First-principles data

* Lu2W3O12 [Pbcn]: r2SCAN total magnetic moment per formula unit 0.00 μB
* PtFe [R-3m, rhombohedral]: PBEsol (remark: not the ground state) total spin moment per formula unit 0.00 μB
* Nb<sub>4</sub>Tc<sub>3</sub>Si [P4mm, tetragonal]: r2SCAN magnetic moment per formula unit 0.00 μB
* Lu<sub>2</sub>MgSe<sub>4</sub> [Pnma, orthorhombic]: r2SCAN magnetic moment 0.00 μB/formula unit
* LuVBi<sub>2</sub> [C2/m, monoclinic]: r²SCAN+rVV10 net magnetic moment 0.00 μB per formula unit
* Fe<sub>4</sub>Ni<sub>3</sub>Pt<sub>3</sub>Cu<sub>2</sub> [I4/mmm, tetragonal]: GAM (remark: another spin order may be lower) magnetic moment 14.53 μB per formula unit
* InAlF<sub>6</sub> [R-3, rhombohedral]: r2SCAN total magnetic moment 0.00 μB/formula unit
* NiRh2Pt [I-4m2]: r2SCAN net moment 1.7 μB/formula unit
* CsVAs2S7 [C2]: r2SCAN (remark: another spin order may be lower) magnetic moment per formula unit 2.00 μB
* Co4InGe [P-6m2]: PW91 (remark: another spin order may be lower) total magnetic moment 3.76 μB per formula unit
* HgPo [Fm-3m]: r²SCAN+rVV10 total magnetic moment 0.00 μB/formula unit
* LiBaP [P6<sub>3</sub>/mmc, hexagonal]: r2SCAN net moment m per formula unit 0.00 μ_B